Simulation summary

PdAuF6 [P21/c] by r²SCAN+rVV10 (remark: without LO-TO splitting) => top zone-centre optical mode 608 cm^-1
ordered In₀.₄Ga₀.₄Al₀.₂As [Imm2] by r²SCAN+D3(BJ)-ATM => formation enthalpy -0.44 eV/atom
Ta₂Co₂In [P4/mbm] by r²SCAN => N(EF) 0.28 per eV per atom
EuAu₅In [I-4m2] by r²SCAN => net magnetization 0.57 T, spin polarization of the density of states at the Fermi level 31 %